Calculated properties

With DFT-r2SCAN, we obtain for HfTi2P (space group Cmcm) a 44 component of the elastic stiffness tensor in Voigt notation of 83.2 GPa, a 55 component of the elastic stiffness tensor in Voigt notation of 101 GPa and a 66 component of the elastic stiffness tensor in Voigt notation of 98.3 GPa.